Within SevenNet-0 (machine-learned potential), GeSiO4 [Pmn21] is found to have a unit-cell volume of 106.3 Å³ and a number of formula units Z of 2.
Si$_{2}$CGe [No. 156] was studied in DFT (PBEsol), where its unit-cell volume equals 62.76 Å³ and its number of formula units Z equals 1.
Within r2SCAN meta-GGA, titanium hydride (Ti$_{3}$H$_{4}$) [No. 227] is found to have a unit-cell volume of 495.6 Å³ and a number of formula units Z of 8.
AlB2-type ZrB2 [P6/mmm] was studied in r2SCAN+rVV10, where its unit-cell volume (3 atoms) equals 30.75 Å³.
PtZrP$_{2}$Cl$_{2}$ [No. 10] was studied in r2SCAN meta-GGA, where its unit-cell volume (6 atoms) equals 124.8 Å³.
ilmenite-type TiZnO$_{3}$ [No. 148] was studied in r2SCANh, where its unit-cell volume (hexagonal axes, 30 atoms) equals 308.6 Å³.
cesium indium niobium oxide (CsInNb$_{2}$O$_{7}$) [No. 123] was studied in r2SCAN meta-GGA, where its unit-cell volume equals 167.8 Å³, its number of atoms in the cell equals 11 and its volume per atom equals 15.25 Å³.
Within BLYP, Na3TaO4 [C2/m] is found to have a unit-cell volume (Z = 2) of 201.7 Å³.
Within r2SCAN+rVV10, TaAg$_{2}$SbO$_{6}$ [No. 148] is found to have a unit-cell volume (hexagonal axes, 30 atoms) of 355.2 Å³.
palladium zirconium oxide (PdZrO$_{4}$) [No. 65] was studied in r2SCAN meta-GGA, where its unit-cell volume (12 atoms) equals 141.2 Å³.
tantalum titanium silicide (TaTi$_{3}$Si$_{4}$) [No. 47] was studied in DFT (PBEsol), where its unit-cell volume (8 atoms) equals 116.1 Å³.
Within DFT (PBE), ordered CdSe$_{0.5}$Te$_{0.5}$ [No. 156] is found to have a unit-cell volume of 132.3 Å³ and a number of atoms in the cell of 4.
Within PBEsol+U, magnesium zinc cobalt oxide (Mg$_{2}$ZnCo$_{2}$O$_{5}$) [No. 44] is found to have a unit-cell volume of 237.7 Å³ and a number of formula units Z of 2.
Within PET-MAD-S 1.6 (machine-learned potential), NaAsF$_{4}$ [No. 65] is found to have a unit-cell volume of 168.8 Å³ and a number of formula units Z of 2.
C$_{4}$H$_{4}$Cl$_{2}$HgN$_{2}$ [No. 15] was studied in r2SCAN+D3(BJ), where its unit-cell volume equals 674.2 Å³ and its number of formula units Z equals 4.
SrRhInSn [R3m] was studied in r2SCAN meta-GGA, where its unit-cell volume (hexagonal axes, 12 atoms) equals 316.2 Å³.
Within r2SCAN meta-GGA, LaIrSe3 [Pnma] is found to have a unit-cell volume of 448.2 Å³ and a number of formula units Z of 4.
Within HSE06 hybrid DFT, the Li-Ag compound Li$_{5}$Ag [No. 189] is found to have a unit-cell volume (6 atoms) of 108.4 Å³.
Within DFT (PBEsol), calcium aluminum selenide (CaAl$_{2}$Se$_{4}$) [No. 97] is found to have a unit-cell volume of 340.1 Å³ and a number of formula units Z of 2.
Within AM05, platinum hydride (PtH) [No. 225] is found to have a unit-cell volume of 70.94 Å³, a number of formula units Z of 4 and a volume per atom of 8.868 Å³.
NaHgSb [F-43m] was studied in r2SCAN+rVV10, where its unit-cell volume (12 atoms) equals 317.0 Å³ and its volume per atom equals 26.42 Å³.
Within DFT (PBEsol), the Zr-Sn compound Zr$_{3}$Sn [No. 221] is found to have a unit-cell volume of 85.93 Å³, a number of atoms in the cell of 4 and a volume per atom of 21.48 Å³.
the Pt-In compound Pt$_{2}$In$_{3}$ [No. 164] was studied in DFT (PBEsol), where its unit-cell volume (Z = 1) equals 98.71 Å³.
lanthanum ruthenium arsenide (LaRu$_{2}$As$_{2}$) [No. 139] was studied in r2SCAN+rVV10, where its unit-cell volume equals 187.9 Å³, its number of atoms in the cell equals 10 and its volume per atom equals 18.79 Å³.
Mg4PCl5 [P-62m] was studied in DFT (PBE), where its unit-cell volume (Z = 1) equals 250.9 Å³ and its volume per atom equals 25.09 Å³.
Al$_{2}$InSbAs$_{2}$ [No. 8] was studied in r2SCAN meta-GGA, where its unit-cell volume (Z = 2) equals 320.0 Å³ and its volume per atom equals 26.66 Å³.
AlSi2B2O5N2(OH) [C2] was studied in r2SCAN meta-GGA, where its unit-cell volume (Z = 4) equals 581.3 Å³ and its volume per atom equals 10.38 Å³.
lithium actinium technetium oxide (LiAcTc$_{2}$O$_{6}$) [No. 148] was studied in r2SCAN meta-GGA, where its unit-cell volume (hexagonal axes) equals 720.6 Å³, its number of atoms in the cell equals 60 and its volume per atom equals 12.01 Å³.
Within DFT (PBEsol), PtNi2Sn [Fm-3m] is found to have a unit-cell volume (Z = 4) of 219.1 Å³.
the Ca-Au-Zn-Sn compound CaAu$_{4}$Zn$_{2}$Sn [No. 166] was studied in r2SCAN meta-GGA, where its unit-cell volume (hexagonal axes) equals 487.7 Å³, its number of atoms in the cell equals 24 and its volume per atom equals 20.32 Å³.
Within Stillinger-Weber (force field), mercury zinc selenide (HgZn$_{7}$Se$_{8}$) [No. 6] is found to have a unit-cell volume of 374.2 Å³ and a number of formula units Z of 1.
Within DFT (PBEsol), zirconium molybdenum nitride (ZrMoN$_{2}$) [No. 187] is found to have a unit-cell volume (4 atoms) of 42.63 Å³.